Calculated properties

formula; symmetry; system; method; result
LiZn2InTe4; I-4; Na on Zn's site; the study of a defect (r2SCAN, against HSE06's band edges); defect's formation energy in mid-gap, under the growth that favours it 0.60 eV
C4H12N2O13Si6; C2/c; -; r2SCAN+rVV10; "electrons per atom (filled shells, N 2p) 3.7; band centre from the valence band top (filled shells, N 2p) -6.22 eV; electrons per atom (filled shells, H 1s) 0.6; band centre from the valence band top (filled shells, H 1s) -5.29 eV; electrons per atom (filled shells, Si 3p) 0.9; band centre from the valence band top (filled shells, Si 3p) -5.24 eV"
α-V2O5; -; H interstitial, in the growth limit that most favours this defect; r2SCAN+rVV10 with HSE06 band edges; "formation energy with Fermi level at valence band top (charge +1) -2.26 eV; formation energy with Fermi level at valence band top (charge 0) 0.20 eV"
Ba5Au2Zn5; C2/m; -; r²SCAN; "reflectance (450 nm) 55 %; reflectance (550 nm) 56 %; reflectance (633 nm) 58 %; reflectance (650 nm) 59 %"